Computed values

| formula | symmetry | theory | volume [Å³/atom] |
|---|---|---|---|
| Ni2Pt3Cu4 | #12 | r2SCAN meta-GGA | 12.7 |
| Ti3Nb3Si2 | #155 | r2SCAN meta-GGA | 16.1 |
| filled skutterudite EuOs4Sb12 | - | revPBE | 25.0 |
| Pt4BeGe2Si | P21 | GGA-PBEsol | 14.7 |
| ThFe2Ga2C | P4/mmm | r2SCAN meta-GGA | 14.9 |
| Ti5VS10 | #2 | r2SCAN meta-GGA | 18.5 |
| Sr2TaO4 | I4/mmm | r2SCAN meta-GGA | 14.6 |
| Li3TaTe4 | #215 | r2SCAN meta-GGA | 36.6 |